DFT results

| Crystal | Space group | Functional | Result |
|---|---|---|---|
| RbGeBr2Cl | P4/mmm | r2SCAN+rVV10 shifted to the HSE06 gap | real part of the refractive index at 589 nm with the electric field perpendicular to c 2.95; refractive index along the c axis at 589 nm 2.59 |
| monoclinic AlSr2Ge2 | No. 12 | r²SCAN | 3p-projected electron count per Al site in the occupied bands 2.5; centre of gravity of the occupied Al 3p states with respect to the Fermi energy -2.83 eV; 4s-projected electron count per Ge site in the occupied bands 1.5; centre of gravity of the occupied Ge 4s states with respect to the Fermi energy -8.56 eV; 4p-projected electron count per Ge site in the occupied bands 3.5; centre of gravity of the occupied Ge 4p states with respect to the Fermi energy -2.42 eV |